| formula | symmetry | method | remark | result |
|---|---|---|---|---|
| tetragonal PF5 (phosphorus(V) fluoride) | P4/n, tetragonal | HSE06+D3 | - | unit cell volume 161.0 Å³; number of formula units Z 2 |
| chalcopyrite zinc silicon nitride | - | PBEsol | - | conventional cell volume (Z = 4) 163.3 Å³ |
| tetragonal NiPdSi2 | P4mm, tetragonal | HSE06 | - | unit-cell volume (Z = 1) 50.90 Å³ |
| monoclinic ordered Au2Zn0.5Cd0.5SiSe4 | Pm, monoclinic | PBEsol | - | volume of the unit cell (16 atoms) 381.5 Å³ |
| orthorhombic Zr2MnB4 | Immm, orthorhombic | PBEsol | - | unit cell volume (Z = 2) 150.0 Å³ |
| monoclinic In4NP2As | Pm, monoclinic | PBEsol | - | unit cell volume 185.0 Å³; number of formula units Z 1; volume per atom 23.13 Å³ |
| Cs2NaNiF6 | Fm-3m | PBEsol | - | cell volume V (40 atoms) 635.2 Å³; volume per atom 15.88 Å³ |
| hexagonal TlCo4NbO7 | P6_3mc, hexagonal | r2SCAN+U | - | cell volume (26 atoms) 329.4 Å³ |
| antiperovskite Mn3ZnN | - | r2SCAN | - | volume of the conventional unit cell 61.25 Å³; number of atoms in the cell 5 |
| Fe13Pt3 | P4/mmm | PET-OMat-S (machine-learned potential) | - | conventional cell volume 203.8 Å³; number of atoms in the cell 16; volume per atom 12.74 Å³ |
| tetragonal TiNiSi2 | P4/nmm, tetragonal | LDA | - | cell volume (8 atoms) 102.1 Å³ |
| MnFeGe2 | P21 | r2SCAN | - | unit cell volume (Z = 2) 108.8 Å³; volume per atom 13.60 Å³ |
| monoclinic Mg8NiPt2 | C2/m, monoclinic | r2SCAN | - | unit cell volume 398.0 Å³; number of formula units Z 2 |
| monoclinic RbLiZnS2 | C2/c, monoclinic | BEEF-vdW | - | unit-cell volume 462.7 Å³; number of formula units Z 4; volume per atom 23.13 Å³ |
| tetragonal Sr3Sc2O7 | I4/mmm, tetragonal | optB86b-vdW | - | unit cell volume (24 atoms) 347.8 Å³ |
| orthorhombic K4UPu3O12 | Immm, orthorhombic | r2SCAN | - | cell volume (40 atoms) 632.8 Å³ |
| tetragonal PbCaCd2O4 | P4/mmm, tetragonal | PBEsol | - | cell volume (8 atoms) 120.6 Å³ |
| C14 Laves phase Fe2Nb | - | PBEsol | doubtful | unit cell volume 147.9 Å³; number of atoms in the cell 12; volume per atom 12.33 Å³ |
| Heusler MgNi2In | - | PBEsol | - | unit cell volume (Z = 4) 226.6 Å³ |
| hexagonal Zr3Al3C5 | P6_3/mmc, hexagonal | r2SCAN | - | cell volume V 268.4 Å³; number of formula units Z 2; volume per atom 12.20 Å³ |
| Mg2GaGe | P21/m | PBEsol | - | unit cell volume (8 atoms) 157.4 Å³ |
| Ba2Sr2AsBiO | Imm2 | r2SCAN | - | unit cell volume 460.8 Å³; number of formula units Z 2 |
| zinc-blende mercuric selenide | - | SCAN | - | unit cell volume 233.0 Å³; number of formula units Z 4 |
| tetragonal Hf2TaNi | P4/mmm, tetragonal | HSE06 | - | cell volume 72.41 Å³; number of formula units Z 1 |